First-principles data

We ran r2SCAN on Au₂Pd₃Sn₈ in No. 65 and found that its energy above the hull (EAH) is 132 meV atom⁻¹, its atomisation energy per atom is 3.63 eV per atom, its DOS at EF is 0.45 per eV per atom, its bare linear specific-heat coefficient γb is 13.8 mJ/(mol K²), its ρ is 9.30 g/cm3 and its formation enthalpy with spin-orbit coupling is -0.146 eV per atom.
When AgBr₆Hg in No. 2 is calculated with r²SCAN+rVV10, the energy above the hull (EAH) is 110 meV atom⁻¹, the atomisation energy per atom is 1.81 eV per atom, the DOS at EF is 0.30 per eV per atom, the bare linear specific-heat coefficient γb is 5.76 mJ/(mol K²), the ρ is 5.17 g/cm3 and the formation enthalpy with spin-orbit coupling is -0.209 eV per atom.
When FePt₄Zn₃ in No. 51 is calculated with r2SCAN, the energy above the hull (EAH) is 31 meV atom⁻¹, the atomisation energy per atom is 4.50 eV per atom, the DOS at EF is 0.32 per eV per atom, the bare linear specific-heat coefficient γb is 6.00 mJ/(mol K²), the ρ is 15.13 g/cm3 and the formation enthalpy with spin-orbit coupling is -0.500 eV per atom.
When GeRuSc in No. 189 is calculated with r2SCAN, the energy above the hull (EAH) is 0.0 meV atom⁻¹, the atomisation energy per atom is 5.58 eV per atom, the DOS at EF is 0.28 per eV per atom, the bare linear specific-heat coefficient γb is 1.95 mJ/(mol K²) and the ρ is 7.51 g/cm3.
We ran r²SCAN+rVV10 on Au₂Bi₈Rh in No. 12 and found that its energy above the hull (EAH) is 108 meV atom⁻¹, its atomisation energy per atom is 3.03 eV per atom, its DOS at EF is 0.47 per eV per atom, its bare linear specific-heat coefficient γb is 12.1 mJ/(mol K²), its ρ is 11.41 g/cm3 and its formation enthalpy with spin-orbit coupling is 0.076 eV per atom.
When CTiV in No. 156 is calculated with r2SCAN, the energy above the hull (EAH) is 97 meV atom⁻¹, the atomisation energy per atom is 6.26 eV per atom, the DOS at EF is 0.62 per eV per atom, the bare linear specific-heat coefficient γb is 4.38 mJ/(mol K²) and the ρ is 5.17 g/cm3.
We ran r2SCAN on CaY in P-3m1 and found that its energy above the hull (EAH) is 43 meV atom⁻¹, its atomisation energy per atom is 3.06 eV per atom, its DOS at EF is 0.75 per eV per atom, its bare linear specific-heat coefficient γb is 3.54 mJ/(mol K²) and its ρ is 2.87 g/cm3.
We ran r2SCAN on Ba₃In₇Mg₂ in No. 166 and found that its energy above the hull (EAH) is 60 meV atom⁻¹, its atomisation energy per atom is 2.68 eV per atom, its DOS at EF is 0.43 per eV per atom, its bare linear specific-heat coefficient γb is 12.2 mJ/(mol K²) and its ρ is 5.93 g/cm3.
When Ca3La3Pt4 in Amm2 is calculated with r2SCAN, the energy above the hull (EAH) is 34 meV atom⁻¹, the atomisation energy per atom is 5.07 eV per atom, the DOS at EF is 0.73 per eV per atom, the bare linear specific-heat coefficient γb is 17.2 mJ/(mol K²), the ρ is 8.35 g/cm3 and the formation enthalpy with spin-orbit coupling is -0.959 eV per atom.
We ran r²SCAN+U on Bi2NiCoO6 in P21/c and found that its energy above the hull (EAH) is 61 meV atom⁻¹, its DOS at EF is 0.37 per eV per atom, its bare linear specific-heat coefficient γb is 8.6 mJ/(mol K²), its ρ is 9.30 g/cm3 and its formation enthalpy with spin-orbit coupling is -1.106 eV per atom.
When Eu4Os6O19 in I23 is calculated with r2SCAN, the energy above the hull (EAH) is 0.0 meV atom⁻¹, the atomisation energy per atom is 5.74 eV per atom, the DOS at EF is 0.69 per eV per atom, the bare linear specific-heat coefficient γb is 47.6 mJ/(mol K²), the ρ is 9.20 g/cm3 and the formation enthalpy with spin-orbit coupling is -1.905 eV per atom.
We ran r2SCAN on CoGaZr₄ in No. 124 and found that its energy above the hull (EAH) is 51 meV atom⁻¹, its atomisation energy per atom is 5.37 eV per atom, its DOS at EF is 1.02 per eV per atom, its bare linear specific-heat coefficient γb is 14.40 mJ/(mol K²) and its ρ is 7.02 g/cm3.
When CaRh₄Zr₃ in No. 166 is calculated with r2SCAN, the energy above the hull (EAH) is 61 meV atom⁻¹, the atomisation energy per atom is 5.85 eV per atom, the DOS at EF is 0.65 per eV per atom, the bare linear specific-heat coefficient γb is 12.24 mJ/(mol K²) and the ρ is 8.24 g/cm3.
When Co₂RhZr₃ in No. 123 is calculated with r2SCAN, the energy above the hull (EAH) is 17 meV atom⁻¹, the atomisation energy per atom is 5.81 eV per atom, the DOS at EF is 0.62 per eV per atom, the bare linear specific-heat coefficient γb is 8.76 mJ/(mol K²) and the ρ is 8.08 g/cm3.
When AtPb₂Sb in No. 166 is calculated with r²SCAN+rVV10, the energy above the hull (EAH) is 0.0 meV atom⁻¹, the DOS at EF is 0.007 per eV per atom, the bare linear specific-heat coefficient γb is 0.068 mJ/(mol K²), the ρ is 8.51 g/cm3 and the formation enthalpy with spin-orbit coupling is -0.183 eV per atom.
We ran r2SCAN on AlAu₂BaGa in No. 119 and found that its energy above the hull (EAH) is 56 meV atom⁻¹, its atomisation energy per atom is 3.69 eV per atom, its DOS at EF is 0.54 per eV per atom, its bare linear specific-heat coefficient γb is 6.40 mJ/(mol K²), its ρ is 8.97 g/cm3 and its formation enthalpy with spin-orbit coupling is -0.652 eV per atom.
When F₆NaO₂Re₂ in No. 12 is calculated with r2SCAN, the energy above the hull (EAH) is 5 meV atom⁻¹, the atomisation energy per atom is 4.79 eV per atom, the DOS at EF is 0.20 per eV per atom, the bare linear specific-heat coefficient γb is 5.3 mJ/(mol K²), the ρ is 5.96 g/cm3 and the formation enthalpy with spin-orbit coupling is -2.310 eV per atom.
We ran r2SCAN on Fe₆GaMn in No. 187 and found that its energy above the hull (EAH) is 118 meV atom⁻¹, its atomisation energy per atom is 4.21 eV per atom, its DOS at EF is 0.67 per eV per atom, its bare linear specific-heat coefficient γb is 12.72 mJ/(mol K²) and its ρ is 7.87 g/cm3.
We ran r2SCAN on Ca₃Pd₃Sn₈ in No. 12 and found that its energy above the hull (EAH) is 96 meV atom⁻¹, its atomisation energy per atom is 3.68 eV per atom, its DOS at EF is 0.42 per eV per atom, its bare linear specific-heat coefficient γb is 13.9 mJ/(mol K²), its ρ is 6.86 g/cm3 and its formation enthalpy with spin-orbit coupling is -0.490 eV per atom.
We ran r2SCAN on Cu₆TiZn₆ in No. 71 and found that its energy above the hull (EAH) is 50 meV atom⁻¹, its atomisation energy per atom is 2.93 eV per atom, its DOS at EF is 0.39 per eV per atom, its bare linear specific-heat coefficient γb is 12.0 mJ/(mol K²) and its ρ is 7.92 g/cm3.
We ran r2SCAN on Au₃InPd₆ in No. 11 and found that its energy above the hull (EAH) is 24 meV atom⁻¹, its atomisation energy per atom is 3.97 eV per atom, its DOS at EF is 0.50 per eV per atom, its bare linear specific-heat coefficient γb is 11.9 mJ/(mol K²), its ρ is 13.83 g/cm3 and its formation enthalpy with spin-orbit coupling is -0.248 eV per atom.
We ran r2SCAN on CoCr₂Ni₆ in No. 69 and found that its energy above the hull (EAH) is 74 meV atom⁻¹, its atomisation energy per atom is 4.33 eV per atom, its DOS at EF is 1.02 per eV per atom, its bare linear specific-heat coefficient γb is 21.60 mJ/(mol K²) and its ρ is 8.64 g/cm3.
When Cr₂Mn₃V₄ in No. 164 is calculated with r2SCAN, the energy above the hull (EAH) is 42 meV atom⁻¹, the atomisation energy per atom is 4.04 eV per atom, the DOS at EF is 0.42 per eV per atom, the bare linear specific-heat coefficient γb is 9.00 mJ/(mol K²) and the ρ is 6.74 g/cm3.
When In₄LaPt in No. 63 is calculated with r2SCAN, the energy above the hull (EAH) is 0.0 meV atom⁻¹, the atomisation energy per atom is 3.90 eV per atom, the DOS at EF is 0.31 per eV per atom, the bare linear specific-heat coefficient γb is 4.44 mJ/(mol K²), the ρ is 9.10 g/cm3 and the formation enthalpy with spin-orbit coupling is -0.691 eV per atom.
We ran r2SCAN on SrPdPt3B in P6/mmm and found that its energy above the hull (EAH) is 0.0 meV atom⁻¹, its atomisation energy per atom is 5.57 eV per atom, its DOS at EF is 0.38 per eV per atom, its bare linear specific-heat coefficient γb is 5.46 mJ/(mol K²), its ρ is 13.09 g/cm3 and its formation enthalpy with spin-orbit coupling is -0.688 eV per atom.
When AgCuF₅ in No. 63 is calculated with r²SCAN+rVV10, the energy above the hull (EAH) is 55 meV atom⁻¹, the atomisation energy per atom is 3.17 eV per atom, the DOS at EF is 0.12 per eV per atom, the bare linear specific-heat coefficient γb is 2.03 mJ/(mol K²) and the ρ is 4.37 g/cm3.
We ran r²SCAN+rVV10 on Hf₂InTe₄ in No. 10 and found that its energy above the hull (EAH) is 76 meV atom⁻¹, its atomisation energy per atom is 4.48 eV per atom, its DOS at EF is 0.37 per eV per atom, its bare linear specific-heat coefficient γb is 6.09 mJ/(mol K²), its ρ is 7.32 g/cm3 and its formation enthalpy with spin-orbit coupling is -0.755 eV per atom.
We ran r2SCAN on AlBaGeZn₂ in No. 44 and found that its energy above the hull (EAH) is 27 meV atom⁻¹, its atomisation energy per atom is 2.87 eV per atom, its DOS at EF is 0.28 per eV per atom, its bare linear specific-heat coefficient γb is 3.30 mJ/(mol K²) and its ρ is 5.60 g/cm3.
We ran r2SCAN on NiRu₅Ta₆ in No. 71 and found that its energy above the hull (EAH) is 97 meV atom⁻¹, its atomisation energy per atom is 7.30 eV per atom, its DOS at EF is 0.80 per eV per atom, its bare linear specific-heat coefficient γb is 22.7 mJ/(mol K²), its ρ is 14.73 g/cm3 and its formation enthalpy with spin-orbit coupling is -0.318 eV per atom.
We ran r2SCAN on Al₂₀Ti₂Y in No. 227 and found that its energy above the hull (EAH) is 2 meV atom⁻¹, its atomisation energy per atom is 3.94 eV per atom, its DOS at EF is 0.29 per eV per atom, its bare linear specific-heat coefficient γb is 15.6 mJ/(mol K²) and its ρ is 3.11 g/cm3.
When CoCu₇ in No. 225 is calculated with r2SCAN, the energy above the hull (EAH) is 66 meV atom⁻¹, the atomisation energy per atom is 3.93 eV per atom, the DOS at EF is 0.31 per eV per atom, the bare linear specific-heat coefficient γb is 5.92 mJ/(mol K²) and the ρ is 9.09 g/cm3.
When Ca₂Sr₂Zn₃ in No. 166 is calculated with r2SCAN, the energy above the hull (EAH) is 68 meV atom⁻¹, the atomisation energy per atom is 1.88 eV per atom, the DOS at EF is 0.58 per eV per atom, the bare linear specific-heat coefficient γb is 9.52 mJ/(mol K²) and the ρ is 3.50 g/cm3.